DFT results

r2SCAN predicts that YScS₂ in R-3m, No. 166 has a ⟨V_Bader⟩(Y) of 15.0 Å³, a ⟨V_Bader⟩(Sc) of 11.0 Å³ and a ⟨V_Bader⟩(S) of 25.7 Å³.